We ran r2SCAN+rVV10 on monoclinic RbLa2Cl6 (C2/c) and found that its average partial charge on rubidium by Bader partitioning is 0.89 e, its average partial charge on lanthanum by Bader partitioning is 1.86 e and its average partial charge on chlorine by Bader partitioning is -0.77 e.

When orthorhombic Sc3Cu4Si4 (Immm) is calculated with DFT-r2SCAN, the average on-site force constant of Sc is 129 N/m, the average on-site force constant of Cu is 115 N/m and the average on-site force constant of Si is 167 N/m.

We ran r2SCAN+rVV10 on monolayer PtSe2/NiTe2 and found that its energy per unit area to separate the interface into unrelaxed slabs is 0.317 J/m2, its out-of-plane spacing between the 2D layer and the electrode is 3.259 Å, its work function Φ of the contact is 4.667 eV and its change in vacuum level upon adsorption of the 2D material is 0.154 eV.

We ran HSE06+SOC on rhombohedral SnSb2Te4 (R-3m) and found that its Seebeck coefficient at zero doping and 300 K with 1/τ(E) ∝ DOS(E) is 43 uV/K, its Seebeck coefficient at zero doping and 600 K with 1/τ(E) ∝ DOS(E) is 1 uV/K and its Seebeck coefficient at zero doping and 900 K with 1/τ(E) ∝ DOS(E) is -8 uV/K.

We ran Boltzmann equation in r2SCAN on trigonal Re2SiO6 (P-31m) (temperature: 300) and found that its average κL (r2SCAN, 300 K) is 58.6 W m⁻¹ K⁻¹, its κ_lat along the lowest-conductivity axis (T = 300 K, BTE, r²SCAN) is 54.20 W m⁻¹ K⁻¹, its κph anisotropy ratio (max/min, 300 K, r2SCAN-BTE) is 1.12, its mean phonon Γ/ω at room temperature (r2SCAN BTE) is 0.40 % and its fraction of the phonon thermal conductivity carried by interband tunneling at room temperature (r2SCAN BTE) is 0.00 %.

We ran DFT-r2SCAN on triclinic BaGa2(P2O7)2 (P-1) and found that its electron effective mass along a direction 11° from [1−10] is 0.49 m_0, its electron effective mass along a direction 19° from [110] is 0.54 m_0 and its me* (7° from [001]) is 0.60 m_0.

When orthorhombic CuZn2GaO4 (Pmn21) is calculated with DFT-PBEsol, the atomic volume is 11.7 Å3/atom.

We ran r2SCAN+rVV10 on orthorhombic La2CoSe (Cmcm) and found that its average partial charge on lanthanum by Bader partitioning is 1.35 e, its average partial charge on cobalt by Bader partitioning is -1.15 e and its average partial charge on selenium by Bader partitioning is -1.54 e.

When Ca2CuZn4Si3 (P-4m2) is calculated with DFT-r2SCAN, the average partial charge on calcium by Bader partitioning is 1.39 e, the average partial charge on copper by Bader partitioning is -0.28 e, the average partial charge on zinc by Bader partitioning is -0.08 e and the average partial charge on silicon by Bader partitioning is -0.73 e.

When cubic Pt3Al (uniaxial [111] strain of -0.75%) is calculated with r2SCAN+SOC, the atomic volume is 14.6 Å3/atom.

We ran r2SCAN+U on a chemically disordered alloy of GdVxAl1−xO3 (x = 0.875) (Pnma) and found that its atomic volume is 11.4 Å3/atom.

We ran r2SCAN+U on InGaVF6 (P312) and found that its total magnetic moment per atom is 0.00 μ_B/atom.